Computed values

Formula, Symmetry, Functional, Minimum optical phonon frequency ω_min at the Γ point (imaginary modes negative) [cm⁻¹], Mean linear expansion coefficient α at 300 K [×10⁻⁶ K⁻¹], Heat-capacity-weighted average of the mode Grüneisen parameters at 300 K, Cp at 300 K [J/(mol K)], 298.15 K entropy [J/(mol K)]
GaAl2Sb3, C222, PBEsol, 54.81, 4.678, 0.566, 139.02, 210.30